First-principles data

crystal  space group  theory  volume of the conventional unit cell (10 atoms) [Å³]  volume per atom [Å³]
Ti5Mn4Co  P4/mmm  SevenNet-l3i5 (machine-learned potential)  131.4  13.14